DFT results

Compound, Space group, Functional, Result
Hg2TeS, P-4m2, GGA-PBEsol, unit-cell volume 119.6 Å³; number of formula units Z 1; volume per atom 29.89 Å³
Ba3MnO4, R-3c, GGA-PBEsol, unit-cell volume (hexagonal axes) 875.3 Å³; number of formula units Z 6
LiAu2H6 (lithium gold hydride), P321, PET-OMat-S (machine-learned potential), unit-cell volume (9 atoms) 84.85 Å³
N3Cl, Pbcm, HSE06+D3, unit-cell volume (Z = 4) 328.6 Å³